Calculated properties

- Ge2VSe4 (space group R-3m, no. 166): r2SCAN+rVV10 E_above_hull 41 meV/atom, cohesive energy 3.90 eV per atom, density of states at the Fermi energy 0.31 per eV per atom, bare electronic specific heat coefficient γ 5.11 mJ/(mol K²), ρ 5.52 g/cm3
- Hf3TiN4 (space group Pm-3m): r²SCAN E_above_hull 42 meV/atom, cohesive energy 7.25 eV per atom, density of states at the Fermi energy 0.35 per eV per atom, bare electronic specific heat coefficient γ 6.56 mJ/(mol K²), ρ 11.89 g/cm3, DFT+SOC formation energy -1.878 eV per atom
- La5Rh2Ge (space group I4/mcm): r²SCAN E_above_hull 40 meV/atom, cohesive energy 5.01 eV per atom, density of states at the Fermi energy 0.95 per eV per atom, bare electronic specific heat coefficient γ 18.00 mJ/(mol K²), ρ 7.38 g/cm3
- AgAu15In4 (space group P4/mmm, no. 123): r²SCAN E_above_hull 20 meV/atom, cohesive energy 3.30 eV per atom, density of states at the Fermi energy 0.32 per eV per atom, bare electronic specific heat coefficient γ 15.2 mJ/(mol K²), ρ 16.06 g/cm3, DFT+SOC formation energy -0.105 eV per atom